With r2SCAN meta-GGA, we obtain for Nb in contact with SiGe (001) an interface energy E_int of -0.0594 J m⁻².

Calculations on the (001) face of triclinic C₄H₁₂CaO₁₀ (P-1) (a half-occupied layer of O termination above 2 H) with r2SCAN+rVV10 yield an energy of filled surface states above the top of the valence band of 0.17 eV and an average surface stress (fxx + fyy)/2 (positive in tension) of 0.7 N/m.

With HSE06 + SOC, we obtain for orthorhombic PRuSb (Pmn2₁) a conductivity-to-relaxation-time ratio (undoped, a direction, 300 K) of 1.2e-05 ×10¹⁸ per Ω m s, a conductivity-to-relaxation-time ratio (undoped, a direction, 600 K) of 0.015 ×10¹⁸ per Ω m s, a conductivity-to-relaxation-time ratio (undoped, a direction, 900 K) of 0.23 ×10¹⁸ per Ω m s, a ratio of b-axis electrical conductivity to relaxation time at 300 K without doping of 1.9e-05 ×10¹⁸ per Ω m s, a ratio of b-axis electrical conductivity to relaxation time at 600 K without doping of 0.021 ×10¹⁸ per Ω m s and a ratio of b-axis electrical conductivity to relaxation time at 900 K without doping of 0.29 ×10¹⁸ per Ω m s.

Calculations on a two-dimensional crystal of monoclinic calcium cadmium iodide Ca₂CdI₆ (C2/m) (3 layers) with HSE06+D3 yield an energy of cleavage of 0.1 J m⁻².

Calculations on tetragonal Ba₄KOSb₃ (I4/mcm) (at 600 K) with r2SCAN+rVV10 yield a κL along a of 0.63 W/m·K, a κL,b of 0.63 W/m·K and a phonon thermal conductivity parallel to c of 0.73 W/m·K.

With r2SCAN+rVV10 with HSE06 band edges, we obtain for Fe on Sn's site in 2H-SnS2 (P-3m1) (in the growth that favours it most) (remark: further charges may be stable) an E_form at the VBM (q = -2) of 4.81 eV.

With r2SCAN meta-GGA, we obtain for tetragonal Nb-Cr-Ru compound Nb₂CrRu (P4/mmm) an ε2^inter(3 eV) of 26 and an ε2^inter(5 eV) of 18.

With HSE06 hybrid DFT, we obtain for Sn2O3 (R-3) a theoretical smallest direct gap of 3.50 eV.